Y3C4 (yttrium carbide) in P4/mnc, #128 was studied in r2SCAN meta-GGA, where its total spin moment equals 0.00 μB per formula unit.

CsPdPtSe3 (cesium palladium platinum selenide) in C2/m, #12 was studied in r²SCAN+rVV10, where its total spin moment equals 0.00 μB/formula unit.